Simulation summary

r²SCAN predicts that YMgPd4Zn2 (R-3m) has an electric field gradient Vzz at Zn of 3.66 ×10²¹ V/m², a ηQ(Zn) of 0.00, a Zn quadrupolar coupling magnitude of 10.8 MHz and a Zn NQR frequency ν_NQR (highest line) of 3.24 MHz.
r2SCAN+rVV10 predicts that tetragonal SrO₂(001)/orthorhombic ScAlN₂(100) [wurtzite (11-20)], fit 2 has a work of separation of 0.981 J/m2, a smallest cross-interface atomic separation of 1.55 angstrom and a potential step due to the interface dipole of 0.143 eV.
r²SCAN predicts that NbV₂P (Cmcm) has a formation energy of -0.8 eV per atom.
HSE06 predicts that ZnInAlTiN4 (Pc) has a calculated direct gap Eg^dir of 3.94 eV and a calculated electronic band gap Eg with SOC included of 3.70 eV.
r2SCAN+rVV10 gives C₁₄H₁₁FN₂O₃ (Cc) a distance between the nearest hydrogen and oxygen atoms of 1.00 angstrom, a distance between the nearest carbon and hydrogen atoms of 1.08 angstrom, a distance between the nearest carbon and oxygen atoms of 1.24 angstrom, a first-neighbor distance r(N–N) of 1.26 angstrom, a distance between the nearest carbon and fluorine atoms of 1.34 angstrom and a first-neighbor distance r(C–C) of 1.38 angstrom.
r2SCAN + SOC predicts that Bi₂ZnB₂O₇ (Pba2) has a spin-orbit-induced spin splitting in the valence band of 7 meV, an α (VB spin splitting) of 0.08 eV Å, a SOC-induced conduction-band spin splitting of 23 meV and a conduction-band spin-splitting coefficient α of 0.47 eV Å.
r²SCAN predicts that C₁₈H₈N₄O₂ (C2/m) has a r2SCAN gap without SOC of 1.69 eV.
r²SCAN predicts that Pd₆Cu₅Ge (Cmmm) has a PDOS(EF) of palladium 4d orbitals per eV per atom of Pd of 0.14, a PDOS(EF) of copper 3d orbitals per eV per atom of Cu of 0.092, a PDOS(EF) of germanium 4s orbitals per eV per atom of Ge of 0.044 and a PDOS(EF) of germanium 4p orbitals per eV per atom of Ge of 0.32.